First-principles data

DFT-r2SCAN gives V5W4Cr (P4/mmm, #123) a site-projected magnetic moment of Cr of 1.58 Bohr magnetons.
DFT-r2SCAN gives GaSbO4 (I41md) a magnitude of C_Q(Sb) of 88.3 MHz and a highest pure quadrupole resonance frequency of antimony of 24.1 MHz.